Simulation summary

DFT (r2SCAN) predicts that La2Pd6Sn [P-3m1, trigonal] has a unit cell volume of 180.2 Å³ and a number of atoms in the cell of 9.
MS0 gives InB3As2Sb2 [P-4m2, tetragonal] a unit cell volume of 154.0 Å³ and a number of formula units Z of 1.
DFT (r2SCAN) gives CsH2F3 [C2, monoclinic] a volume of the unit cell of 201.4 Å³, a number of formula units Z of 2 and a volume per atom of 16.78 Å³.
SevenNet-0 (machine-learned potential) gives Ba2PbWO6 [C2/m, monoclinic] a cell volume V (Z = 2) of 336.6 Å³.